Ca2NiAl4Sn2 in I4/mmm, 119Sn Mössbauer spectrum by r²SCAN => isomer shift against CaSnO3 or SnO2 (Sn) 1.92 mm/s, quadrupole splitting (Sn) -0.18 mm/s, field gradient Vzz (Sn) 2.18 ×10²¹ V/m², field gradient's asymmetry (Sn) 0.00
TiV5Cr6 in Immm by r²SCAN => states at the Fermi level 0.99 per eV per atom
Hf$_3$Ru$_2$Zn in P4/mmm, #123 by r²SCAN => permittivity at 633 nm (ε1) 1.3, permittivity at 633 nm (ε2) 26
In(SeO$_3$)F in P2$_1$/m, #11 by r²SCAN => electron Frohlich coupling 2.61, electron polaron binding 137 meV, electron polaron mass 1.1 m_e, hole Frohlich coupling 4.72, hole polaron binding 259 meV, mean longitudinal polar phonon 51 meV
CsPN$_2$ in Fd$\bar{3}$m, #227 by r²SCAN (remark: without LO-TO splitting) => highest zone-center phonon 1170 cm⁻¹
Li2RuO3 in C2/m, C2 order with 50% unlike pairs by r²SCAN => formation energy -1.74 eV per atom
La$_2$RhZn$_3$Ga$_4$ in P$\bar{4}$m2, #115 by r²SCAN => absorption of a small sphere in water (400 to 700 nm) 17 μm²/μm³, absorption of a small sphere in water (700 to 1350 nm) 5.1 μm²/μm³
LaFe$_2$In$_2$B in P4/mmm, #123 by DFT-LDA (remark: doubtful: it includes the strain energy of another functional's geometry) => formation energy -0.23 eV per atom
Sb$_2$Te$_3$ (0001)/Si (111) by r2SCAN+rVV10 => shortest distance across 2.62 Å
ZnIn$_2$GeN$_4$ in I$\bar{4}$2m, #121, carriers: electrons by full matrix elements in PBEsol, on HSE06's bands => electron mobility from full matrix elements 2400 cm²/(V s)
Na2MgNiF6 in P21/c by r2SCAN+U => distance to the next valence band of its spin 0.00 eV
Sc4AgIn2Ga in R-3m, (10-10) surface, 5.6 Å film by GGA-PBEsol => surface energy 1.33 J/m²